C2ScW in R-3m
functional: linear response in r2SCAN
EPC constant λ: 1.55

GaGe3Zr2 in Amm2
functional: DFT-r2SCAN
bulk resistivity at room temperature: 21.0 μΩ-cm

Al8Ir2Zn3 in Cmmm
functional: DFT-r2SCAN
hyperbolic window width: 0.00 eV
avg. Im ε_inter for λ from 800 to 2500 nm: 37

Co4IrTa in F-43m, under biaxial strain of +1.5% in the (001) plane, other dimensions fixed
functional: MACE-MPA-0 (machine-learned potential)
total energy per atom referenced to zero strain: 9.069 meV/atom
avg. in-plane stress (+ = tension): 7.445 GPa

Y4GeTe3 in Cmmm
functional: r2SCAN+rVV10
avg. Im ε_inter for λ from 800 to 2500 nm: 6.0

La2NiCu3Si4 in P-4m2
functional: DFT-r2SCAN
5d-projected local density of states at the Fermi level per eV per lanthanum atom: 0.50
4f-projected local density of states at the Fermi level per eV per lanthanum atom: 0.079
3d-projected local density of states at the Fermi level per eV per nickel atom: 0.57
3d-projected local density of states at the Fermi level per eV per copper atom: 0.11
3p-projected local density of states at the Fermi level per eV per silicon atom: 0.29

Lu2Mo3O12 in C2/c
functional: DFT-r2SCAN
average phonon frequency of the Lu atoms: 122 cm^-1
average phonon frequency of the Mo atoms: 286 cm^-1
average phonon frequency of the O atoms: 454 cm^-1

GeLiMnNi in F-43m
functional: DFT-r2SCAN
NN Li–Ge separation: 2.52 angstrom
NN Li–Mn separation: 2.52 angstrom
NN Mn–Ni separation: 2.52 angstrom

Mn3Si5Tm2(100) in P4/mnc, Mn-terminated, with Tm beneath
functional: DFT-r2SCAN
work function Φ: 4.02 eV

B2 InPd, ε_biax = +3% in the (111) plane
functional: DFT-r2SCAN
calculated band gap: 0.00 eV
measured: unstrained InPd (B2, Pm-3m): band gap = 0 eV (a metal, no gap)

IrLaNi in Imma
functional: DFT-r2SCAN
resistivity–mean free path product along the worst axis: 19.1 ×10⁻¹⁶ Ω m²

R-3m BaTiF6(11-20) covered by P-4m2 AlGaAs2(100) [zincblende (110)]
functional: r2SCAN+rVV10 with HSE06 band edges
band offset VBM(AlGaAs2) − VBM(BaTiF6): 5.78 eV
band offset CBM(AlGaAs2) − CBM(BaTiF6): 0.890 eV

As7Ga8N in F-43m
functional: DFT-r2SCAN
principal EFG component Vzz at the N site: 0.00 ×10²¹ V/m²

GdKS2 in R-3m
functional: r2SCAN+rVV10 shifted to the HSE06 gap
ordinary refractive index at 589 nm: 2.34
refractive index for 589 nm light polarised parallel to the c-axis: 2.19

Ti4AuGeN2 in P-6m2
functional: DFT-r2SCAN
avg. Im ε_inter for λ from 800 to 2500 nm: 47

Ca2VN3 in C2/c
functional: DFT-r2SCAN
effective mass of electrons: 2.10 mₑ

CaP2N4 in Cc, at 300 K
functional: DFT-r2SCAN
third-order anharmonic force in classically sampled thermal configurations as a percent of the harmonic force: 11
four-phonon scattering as a percentage of all scattering of heat-carrying phonons: 7
coherences' conductivity κC as a percentage of total lattice thermal conductivity: 4

Co6F11O in Cm
functional: r2SCAN+U
density-of-states mass of conduction electrons: 13 mₑ
electron effective density of states (Nc) at room temperature: 1.2e+21 cm⁻³
E(next same-spin CB) − E(lowest CB): 0.19 eV
energy of the opposite-spin conduction band minimum above the CBM: 2.08 eV
effective mass of a hole (m*h): 31 mₑ
density of states effective mass of holes: 14 mₑ

La2Rh2Y3 in C2/m
functional: DFT-r2SCAN
d ln μ/d ln V of the magnetic moment μ: -0.29
bulk modulus B: 44.2 GPa

Sb8Sn3 in R-3m
functional: r2SCAN+rVV10
volume-specific absorption cross-section σ_abs/V of a small sphere in H₂O (400–700 nm): 5.9 μm²/μm³
volume-specific absorption cross-section σ_abs/V of a small sphere in H₂O (700–1350 nm): 1.4 μm²/μm³

CCe8Cl4N3 in R-3m
functional: DFT-r2SCAN
D(EF): 0.72 per eV per atom

Fe4Ir2GaSi in P-4m2
functional: DFT-r2SCAN
mean Bader effective charge QB of Fe: 0.40 e
mean Bader effective charge QB of Ir: -1.38 e
mean Bader effective charge QB of Ga: 0.47 e
mean Bader effective charge QB of Si: 0.71 e

CoO6P2 in C2/c
functional: r2SCAN+U
C44: 53.6 GPa
C55: 52.3 GPa
C66: 48.0 GPa
C15: 5.6 GPa
C25: -4.9 GPa
C35: -26.4 GPa

Ba2F2GeS3 in Pnma, T = 300 K
functional: DFT-r2SCAN
lattice thermal conductivity (kL): 2.8 W/(m K)
κ_lat without phonon-isotope scattering: 2.8 W/(m K)
lattice thermal conductivity including grain-boundary scattering (100 nm grains): 1.8 W/(m K)
phonon thermal diffusivity: 1.7 mm²/s
constant-volume heat capacity: 1.65 MJ/(m³ K)
heat-capacity-weighted anharmonic linewidth (% of frequency): 1.9

DyTiO3Cl in C2/m
functional: DFT-HSE06
remark: 4f levels left out
calculated band gap: 4.92 eV

BaSc2S4 in Cmcm, at 300 K
functional: DFT-r2SCAN
third-order anharmonic force in classically sampled thermal configurations as a percent of the harmonic force: 18
four-phonon scattering as a percentage of all scattering of heat-carrying phonons: 7
coherences' conductivity κC as a percentage of total lattice thermal conductivity: 8

Au6BaCa5 in P2/m
functional: DFT-r2SCAN
DOS at EF with SOC: 0.60 per eV per atom

Np2Se6Tl3Y in C2/m
functional: r2SCAN+rVV10
electron effective mass along the a axis: 0.35 mₑ
electron mass parallel to the b-axis: 0.38 mₑ
effective mass of electrons along the ab-plane normal: 3.6 mₑ

BKO8S2 in P4/ncc, T = 600 K
functional: DFT-r2SCAN
median vg (heat carriers, highest-κ direction): 2.7 km s⁻¹
median phonon lifetime (heat-carrying modes, κ_max direction): 1.1 ps

CaZn2As2 in P-3m1
functional: DFT-r2SCAN
pressure derivative of the highest mode frequency: 4.2 cm-1/GPa
Grüneisen parameter γi of the highest-wavenumber mode: 1.26
γ_min for phonon modes with ω ≥ 50 cm-1: 1.1
bulk modulus: 65 GPa

Be3Mn4O12SSi3 in P-43n
functional: r2SCAN+rVV10
remark: in its own antiferromagnetic order
net magnetic moment μ: 0.00 Bohr magnetons per atom

La4P3 in I-43d
functional: r2SCAN+rVV10
La 5d orbital occupancy per atom: 2.2
La 4f orbital occupancy per atom: 0.2
centroid of the occupied La 4f PDOS (EF = 0): -1.96 eV
P 3p orbital occupancy per atom: 3.7
centroid of the occupied P 3p PDOS (EF = 0): -2.74 eV